Simulation summary

O12 S3 Sn2 (space group P-1, no. 2)
functional: r2SCAN
elastic constant (C45): -2.8 GPa
elastic constant (C46): -1.4 GPa
elastic constant (C56): 1.4 GPa

In2 Pd8 Se1 (space group Immm, no. 71)
functional: r2SCAN
mean Bader basin volume (Pd): 16.9 Å³
mean Bader basin volume (In): 14.9 Å³
mean Bader basin volume (Se): 15.6 Å³

Ba1 Np1 O4 (space group Pbcm, no. 57)
functional: r2SCAN
energy of formation: -3.29 eV/atom

Cu3NbTe2Se2 (space group Cmm2)
functional: HSE06
computed least direct gap: 2.31 eV
density: 5.68 g/cm³
energy above competing phases: 1 meV/atom

Cs1 H3 Mg1 (space group R-3m, no. 166), Vac_Cs, 3a (0, 0, 0)
functional: HSE06
remark: further charges may be stable
transition level above valence band (0/-1): 1.03 eV
transition level below conduction band (0/-1): 2.65 eV

DyI2Cl (space group C2/m)
functional: r²SCAN+rVV10
electron mass within layers: 1.2 m_e
electron density of states mass: 2.7 m_e
effective density of conduction states at 300 K: 1.1e+20 per cm³
distance to the next conduction band: 0.06 eV
hole mass: 1.1 m_e
hole mass within layers: 1.4 m_e

CsBi2F7 (space group Cmmm)
functional: HSE06
lowest optical phonon at the zone centre (negative if imaginary): -68.43 cm⁻¹

HfZrTiN3 (space group P2/m)
functional: PET-MAD-S 1.6 (machine-learned potential)
bulk modulus: 224 GPa

CoSi2(111) (Fm-3m)/PdF4(110) (Fdd2) interface
functional: r²SCAN+rVV10
remark: this method failed a lab check: work of separation
work of separation: 3.65 J/m²

La2GaSe (space group R-3m)
functional: PBEsol
lowest optical phonon at the zone centre (negative if imaginary): 97.47 cm⁻¹
resistivity from phonons at 300 K (in the basal plane): 63.49 μΩ cm
resistivity from phonons at 300 K (along c): 115.5 μΩ cm
electron-phonon coupling constant λ: 0.490
electrons' mean free path at 300 K: 3.395 nm

Ir1 Zn1 Zr1 (space group Cmcm, no. 63)
functional: r2SCAN
absorption of a small sphere in water (400 to 700 nm): 14 μm²/μm³
absorption of a small sphere in water (700 to 1350 nm): 6.7 μm²/μm³

melilite-type Ba2FeGe2O7, (110)-oriented surface, GeO termination above 2 O, from the bulk band edges
functional: r²SCAN+U
surface ionization energy: 4.67 eV